DFT results

Crystal  Symmetry  Case  Functional  Result
rhombohedral intermetallic Mn2Ni3  R-3m  -2.4% biaxial strain parallel to (10-10)  PBEsol+DMFT  electronic heat capacity coefficient γ 37.515 mJ/(mol K²)
orthorhombic intermetallic VCoNi2  Amm2  -  r²SCAN  energy above hull 23 meV/atom; cohesive energy 4.83 eV/atom; states at Fermi level 0.68 per eV per atom; unenhanced Sommerfeld coefficient 6.36 mJ/(mol K²); density 8.66 g/cm³
tetragonal intermetallic Ni3PdAl4  P4/mmm  -  r²SCAN  energy above hull 33 meV/atom; cohesive energy 4.76 eV/atom; states at Fermi level 0.37 per eV per atom; unenhanced Sommerfeld coefficient 7.04 mJ/(mol K²); density 6.54 g/cm³
ilmenite-type NaMgCl3  -  -  r²SCAN  isochoric heat capacity (50 K) 33.0 J/(mol K); isochoric heat capacity (100 K) 76.5 J/(mol K); isochoric heat capacity (200 K) 108.0 J/(mol K); isochoric heat capacity (298 K) 116.5 J/(mol K); isochoric heat capacity (600 K) 122.5 J/(mol K); isochoric heat capacity (1000 K) 124.0 J/(mol K)